r2SCAN+rVV10 gives Mg2P2Se6 (space group R-3) (at 600 K) a κph of 2.3 W/(m K), a lattice thermal conductivity κl in the absence of isotopic disorder of 2.3 W/(m K), a lattice thermal conductivity at a grain size of 100 nm of 1.8 W/(m K), a lattice thermal diffusivity (D_lat) of 1.4 mm²/s, a volumetric heat capacity at constant volume of 1.69 MJ/(m³ K) and a heat-capacity-weighted relative anharmonic linewidth (% of phonon frequency) of 3.9.